When Ru2O2I3Br (C2) is calculated with rev-vdW-DF2, the volume of the conventional unit cell is 373.9 Å³ and the number of formula units Z is 2. When CaAcPuO<sub>6</sub> (P-31c, #163) is calculated with r2SCAN+U, the volume of the conventional unit cell (18 atoms) is 294.7 Å³. When hcp Ta (P6<sub>3</sub>/mmc, #194) is calculated with PBEsol, the volume of the conventional unit cell (2 atoms) is 36.27 Å³. When Cs<sub>16</sub>Ag<sub>7</sub>Bi<sub>8</sub>InBr<sub>48</sub> (I4, #79) is calculated with HSEsol, the volume of the conventional unit cell (160 atoms) is 5693 Å³.